Simulation summary

crystal  space group  case  method  remark  result
CaY2Bi2  P4/mbm  -  r2SCAN+rVV10  -  shortest Y–Bi distance 3.16 angstrom; shortest Ca–Bi distance 3.21 angstrom
CoAlCr4S8  F-43m  -  r²SCAN  -  largest magnetic moment from the spin density integrated over an atomic sphere 2.77 μ_B
amorphous Al25Si12.5O62.5 (at.%)  -  holes trapped by the film itself, mean of the individual site values  HSE06  this method failed its lab check; a learned potential made the glass; HSE06 spreads holes too much in silica  charge-state transition level (+2/+1) referenced to the VBM 0.20 eV; charge-state transition level (+2/+1) under the CBM 5.53 eV; charge-state transition level (+1/0) referenced to the VBM 0.53 eV; charge-state transition level (+1/0) under the CBM 5.20 eV; charge-state transition level (+2/0) referenced to the VBM 0.37 eV; charge-state transition level (+2/0) under the CBM 5.37 eV
Co8PdS8  Fm-3m  -  r²SCAN  -  imaginary part of the interband dielectric function at 3 eV 6.5; imaginary part of the interband dielectric function at 5 eV 2.6
SbF3  Ama2  -  MACE-MPA-0+D3(BJ) (machine-learned potential)  -  minimum optical phonon frequency ω_min at the Γ point (imaginary modes negative) 63.95 cm⁻¹
Sb4Se4ICl3  Cm  -  rVV10  -  mean atomic volume 30.3 Å³/atom
Ba4Cu3SnO9  Pm-3n  -  r²SCAN  -  max. phonon frequency 687 cm⁻¹; ⟨ωph⟩ 261 cm⁻¹; θD (from mean phonon frequency) 500 K; width of the largest phonon bandgap 55 cm⁻¹; zero-point energy 48.5 meV/atom; specific heat at constant volume at 298 K 0.363 J/(g K)
K3Cr(AsO4)2  P-3m1  -  r2SCAN+U  -  electron density-of-states effective mass 4.4 m₀; Nc at 300 K 2.3e+20 per cm³; spacing of the two lowest conduction bands in the spin channel of the CBM 0.24 eV; hole effective mass 4.8 m₀; density of states effective mass of holes 10 m₀; Nv at 300 K 7.9e+20 per cm³
Ge7S2SeTe4  R3m  -  PET-MAD-S 1.6 (machine-learned potential)  -  mean atomic volume 25.4 Å³/atom
Li2CuW2O8  P-1  evaluated at temperature T = 600 K  r²SCAN  -  50% thermal conductivity accumulation frequency at 100 nm grain size 66 cm⁻¹; 90% thermal conductivity accumulation frequency at 100 nm grain size 361 cm⁻¹
Cs6PdSb2  R-3m  -  HSE06  -  computed energy band gap 0.38 eV
HfNbNi2  P4/nmm  -  r²SCAN  -  mean atomic volume 15.1 Å³/atom
Cu2ZnGeS3Te  Cm  -  LDA  -  mean atomic volume 19.6 Å³/atom
Nb2Cu3Zn  P63/mmc  -  r²SCAN  -  enthalpy of formation -0.01 eV per atom
ZrV4Ru5  P4/mmm  -  r²SCAN  -  shortest V–Ru distance 2.48 angstrom; shortest Zr–Ru distance 2.98 angstrom
RbMgInO3  Cmcm  -  r2SCAN shifted to the HSE06 gap  -  index of refraction along a at a wavelength of 589 nm 1.84; index of refraction along b at a wavelength of 589 nm 1.83; RI at 589 nm (along c) 1.83